| crystal | space group | method | spectral extent of optical hyperbolicity [eV] | average interband dielectric loss factor ε″ over the 800–2500 nm band |
|---|---|---|---|---|
| ZrW5Mo6 | Immm | r2SCAN | 0.00 | 36 |